Simulation summary

ZnAl2GeN4 in I-42m / HSE06 hybrid DFT / volume of the unit cell 173.6 Å³ / number of formula units Z 2
Co2WAl3 intermetallic in P-4m2, tetragonal / SCAN+rVV10 / volume of the unit cell (6 atoms) 87.88 Å³
Mn2Al5Ga intermetallic in Cmmm, orthorhombic / DFT (PBEsol) / volume of the unit cell 219.9 Å³ / number of formula units Z 2
InGa7Se8 in P3m1 / PBE+D3(BJ) / volume of the unit cell (16 atoms) 401.9 Å³